LaWC₂ [Cmcm] | r²SCAN | formation energy: -0.21 eV per atom
CsNa₂LuF₆ [P2₁] | r²SCAN | formation energy: -3.51 eV per atom
Ti₆AlGeH₂ [Fm-3m] | r²SCAN | formation energy: -0.45 eV per atom
Y₅C₃H₄ [R-3m] | r²SCAN | formation energy: -0.57 eV per atom
Tm₂Ir₉B₆ [P6/mmm] | r²SCAN | formation energy: -0.66 eV per atom
Ba₂LaBiO₆ [I4/m] | r²SCAN | formation energy: -2.60 eV per atom
HgTiO₃ [R3c] | r2SCAN+D4 | formation energy: -2.14 eV per atom
ZrNbCN [P3m1] | GGA-PBEsol | formation energy: -1.16 eV per atom
HfTiN₂ [R3m] | GGA-PBEsol | formation energy: -1.52 eV per atom
VBO₃ [P6₃22] | GGA-PBE | formation energy: -2.23 eV per atom
Lu3Ni [Cmcm] | GGA-PBE | formation energy: -0.23 eV per atom
Li3Ni4CrO8 [C2/m] | r²SCAN | formation energy: -1.68 eV per atom